Calculated properties

formula; space group; method; average distance from the Zr site to its 12 nearest neighbors [angstrom]
Si2TiZr; C2/m; r2SCAN meta-GGA; 2.864